DFT results

At the r2SCAN+rVV10 level, Hf<sub>24.8</sub>Y<sub>8</sub>Mg<sub>7.2</sub>O<sub>42</sub>N<sub>18</sub> glass (remark: a learned potential made the glass; this method failed its lab check; its conductivities tend to be low) shows a Allen-Feldman thermal conductivity at 300 K of 0.784 W/(m K) and a thermal diffusivity at 300 K of 0.322 mm²/s.
According to r2SCAN+rVV10, Sn-In-Ga-W-O glass (cation ratio Sn:In:Ga:W = 31:30:22:17) (remark: a learned potential made the glass; this method failed its lab check; its conductivities tend to be low) has a Allen-Feldman thermal conductivity at 300 K of 0.688 W/(m K) and a thermal diffusivity at 300 K of 0.292 mm²/s.
According to r2SCAN+rVV10, C:H glass (30 at.% H, ρ = 1.951 g/cm³) (remark: a learned potential made the glass; this method failed its lab check; its conductivities tend to be low) has a Allen-Feldman thermal conductivity at 300 K of 1.32 W/(m K) and a thermal diffusivity at 300 K of 0.743 mm²/s.
According to r2SCAN+rVV10, ITZO glass (In:Zn:Sn = 61:30:9) (remark: a learned potential made the glass; this method failed its lab check; its conductivities tend to be low) has a Allen-Feldman thermal conductivity at 300 K of 0.803 W/(m K) and a thermal diffusivity at 300 K of 0.314 mm²/s.
At the r2SCAN+rVV10 level, Hf-Al-Si-O glass (cation ratio Hf:Al:Si = 46:38:16) (remark: a learned potential made the glass; this method failed its lab check; its conductivities tend to be low) shows a Allen-Feldman thermal conductivity at 300 K of 0.829 W/(m K) and a thermal diffusivity at 300 K of 0.342 mm²/s.
According to r2SCAN+rVV10, (Ti<sub>0.91</sub>Si<sub>0.09</sub>)O<sub>2</sub> glass (remark: a learned potential made the glass; this method failed its lab check; its conductivities tend to be low) has a Allen-Feldman thermal conductivity at 300 K of 1.14 W/(m K) and a thermal diffusivity at 300 K of 0.444 mm²/s.
At the r2SCAN+rVV10 level, B<sub>0.059</sub>C<sub>0.941</sub>:H glass (15 at.% H, ρ = 1.950 g/cm³) (remark: a learned potential made the glass; this method failed its lab check; its conductivities tend to be low) shows a Allen-Feldman thermal conductivity at 300 K of 1.41 W/(m K) and a thermal diffusivity at 300 K of 0.844 mm²/s.
At the r2SCAN+rVV10 level, Si<sub>0.554</sub>N<sub>0.446</sub>:H glass (35 at.% H, ρ = 2.274 g/cm³) (remark: a learned potential made the glass; this method failed its lab check; its conductivities tend to be low) shows a Allen-Feldman thermal conductivity at 300 K of 0.773 W/(m K) and a thermal diffusivity at 300 K of 0.409 mm²/s.